Calculated properties

crystal; space group; system; functional; result
tetragonal CuBa2TeO6; I4/mmm; T/K = 600; DFT-r2SCAN; "frequency below which phonons contribute 50% of κL 78 cm⁻¹; frequency below which phonons contribute 90% of κL 348 cm⁻¹"
monoclinic SrGeP2O8; C2/c; T/K = 600; DFT-r2SCAN; "frequency below which phonons contribute 50% of κL 68 cm⁻¹; frequency below which phonons contribute 90% of κL 419 cm⁻¹"
MnRhTeO6; P-31c; at 600 K; r2SCAN+U; "frequency below which phonons contribute 50% of κL 77 cm⁻¹; frequency below which phonons contribute 90% of κL 188 cm⁻¹"
LiBaBO3; P21/c; at 300 K; DFT-r2SCAN; frequency below which phonons contribute 50% of κL 50 cm⁻¹
orthorhombic MgSr2SbAs; Cmc2_1; T/K = 600; r2SCAN+rVV10; "frequency below which phonons contribute 50% of κL 42 cm⁻¹; frequency below which phonons contribute 90% of κL 99 cm⁻¹"
tetragonal NbLaNaKO5; P4/nmm; T/K = 300; DFT-r2SCAN; "frequency below which phonons contribute 50% of κL 51 cm⁻¹; frequency below which phonons contribute 90% of κL 309 cm⁻¹"
Li3AmSb2; P-3m1; at 300 K; DFT-r2SCAN; "frequency below which phonons contribute 50% of κL 38 cm⁻¹; frequency below which phonons contribute 90% of κL 63 cm⁻¹"
triclinic FeSi4P4; P1; T/K = 300; DFT-r2SCAN; "frequency below which phonons contribute 50% of κL 108 cm⁻¹; frequency below which phonons contribute 90% of κL 204 cm⁻¹"
SrCd2Sb2; P-3m1; at 300 K; r2SCAN+rVV10; "frequency below which phonons contribute 50% of κL 30 cm⁻¹; frequency below which phonons contribute 90% of κL 66 cm⁻¹"
tetragonal IrCoBiO6; P4_2nm; T/K = 300; r2SCAN+U; "frequency below which phonons contribute 50% of κL 60 cm⁻¹; frequency below which phonons contribute 90% of κL 130 cm⁻¹"
tetragonal LaYAs2O8; I-4; T/K = 600; DFT-r2SCAN; "frequency below which phonons contribute 50% of κL 76 cm⁻¹; frequency below which phonons contribute 90% of κL 228 cm⁻¹"
monoclinic AlGa2MnS6; C2/c; T/K = 300; DFT-r2SCAN; "frequency below which phonons contribute 50% of κL 45 cm⁻¹; frequency below which phonons contribute 90% of κL 90 cm⁻¹"
orthorhombic CrIn2S4; Imma; T/K = 300; DFT-r2SCAN; "frequency below which phonons contribute 50% of κL 37 cm⁻¹; frequency below which phonons contribute 90% of κL 107 cm⁻¹"
orthorhombic SnPdS; Pca2_1; T/K = 600; DFT-r2SCAN; "frequency below which phonons contribute 50% of κL 48 cm⁻¹; frequency below which phonons contribute 90% of κL 91 cm⁻¹"
GaAlP2; R3m; at 300 K; DFT-r2SCAN; "frequency below which phonons contribute 50% of κL 68 cm⁻¹; frequency below which phonons contribute 90% of κL 163 cm⁻¹"
orthorhombic AgNa3O2; Ibam; T/K = 300; DFT-r2SCAN; "frequency below which phonons contribute 50% of κL 60 cm⁻¹; frequency below which phonons contribute 90% of κL 212 cm⁻¹"
trigonal SnMnTeO6; P-31c; T/K = 300; r2SCAN+U; "frequency below which phonons contribute 50% of κL 70 cm⁻¹; frequency below which phonons contribute 90% of κL 194 cm⁻¹"
α-Mg2C3; -; T/K = 300; DFT-r2SCAN; "frequency below which phonons contribute 50% of κL 113 cm⁻¹; frequency below which phonons contribute 90% of κL 261 cm⁻¹"
VO2F; Cc; at 600 K; DFT-r2SCAN; "frequency below which phonons contribute 50% of κL 117 cm⁻¹; frequency below which phonons contribute 90% of κL 757 cm⁻¹"
hexagonal Al11InO17; P6_3/mmc; T/K = 600; DFT-r2SCAN; "frequency below which phonons contribute 50% of κL 144 cm⁻¹; frequency below which phonons contribute 90% of κL 391 cm⁻¹"
monoclinic BeNa2B2O5; C2/c; T/K = 600; DFT-r2SCAN; "frequency below which phonons contribute 50% of κL 98 cm⁻¹; frequency below which phonons contribute 90% of κL 668 cm⁻¹"
rhombohedral WTe2; R3m; T/K = 300; r2SCAN+rVV10; "frequency below which phonons contribute 50% of κL 47 cm⁻¹; frequency below which phonons contribute 90% of κL 86 cm⁻¹"
half-Heusler CoZrAs; -; T/K = 300; DFT-r2SCAN; "frequency below which phonons contribute 50% of κL 129 cm⁻¹; frequency below which phonons contribute 90% of κL 206 cm⁻¹"
monoclinic MnSbSe4; P2/m; T/K = 300; r2SCAN+rVV10; "frequency below which phonons contribute 50% of κL 51 cm⁻¹; frequency below which phonons contribute 90% of κL 100 cm⁻¹"